{"compound": "TaNbBi₂", "space_group": "Pmm2, No. 25", "method": "HSE06 hybrid DFT", "volume of the conventional unit cell [Å³]": 179.8, "number of formula units Z": 2}
{"compound": "Ti₁₃Co₂", "space_group": "P1̄, No. 2", "method": "r2SCAN meta-GGA", "volume of the conventional unit cell (Z = 1) [Å³]": 243.5}
{"compound": "CsCl-type cesium auride", "space_group": "Pm3̄m, No. 221", "method": "DFT (PBE)", "volume of the conventional unit cell [Å³]": 83.64, "number of atoms in the cell": 2}
{"compound": "yttrium oxycyanamide", "space_group": "P3̄m1, No. 164", "method": "r2SCAN meta-GGA", "volume of the conventional unit cell [Å³]": 97.37, "number of formula units Z": 1}
{"compound": "pyroxmangite (manganese metasilicate)", "method": "r²SCAN+U", "volume of the conventional unit cell (70 atoms) [Å³]": 811.3}
{"compound": "InTe₂", "space_group": "P3̄m1, No. 164", "method": "HSE06 hybrid DFT", "volume of the conventional unit cell [Å³]": 90.12, "number of atoms in the cell": 3, "volume per atom [Å³]": 30.04}
{"compound": "CsCl-type PdMn", "method": "DFT (PBEsol)", "volume of the conventional unit cell [Å³]": 28.91, "number of formula units Z": 1, "volume per atom [Å³]": 14.46}
{"compound": "TiTa2Os2", "space_group": "I4/mmm", "method": "DFT (PBE)", "volume of the conventional unit cell (10 atoms) [Å³]": 160.9}
{"compound": "K₄Si₂₃", "space_group": "Pm3̄n, No. 223", "method": "B3LYP", "volume of the conventional unit cell (Z = 2) [Å³]": 1122}
{"compound": "NaBiTe₂", "space_group": "Fdd2, No. 43", "method": "r2SCAN meta-GGA", "volume of the conventional unit cell (Z = 8) [Å³]": 1074}
{"compound": "Pd₄AgGa", "space_group": "Cmmm, No. 65", "method": "MACE-MPA-0 (machine-learned potential)", "volume of the conventional unit cell [Å³]": 186.8, "number of formula units Z": 2, "volume per atom [Å³]": 15.57}
{"compound": "PtOF₂", "space_group": "Pca2₁, No. 29", "method": "rVV10", "volume of the conventional unit cell [Å³]": 190.5, "number of atoms in the cell": 16, "volume per atom [Å³]": 11.91}
{"compound": "Mg₂Au", "space_group": "C2/m, No. 12", "method": "DFT (PBEsol)", "volume of the conventional unit cell [Å³]": 110.2, "number of atoms in the cell": 6}
{"compound": "PtPHS", "space_group": "Pc, No. 7", "method": "r2SCAN meta-GGA", "volume of the conventional unit cell (8 atoms) [Å³]": 137.4}
{"compound": "Nb₆Cu₅Rh", "space_group": "C2/m, No. 12", "method": "HSE06 hybrid DFT", "volume of the conventional unit cell (Z = 2) [Å³]": 358.6}
{"compound": "rock-salt lithium iodide", "method": "PBE+D3", "volume of the conventional unit cell [Å³]": 201.4, "number of formula units Z": 4}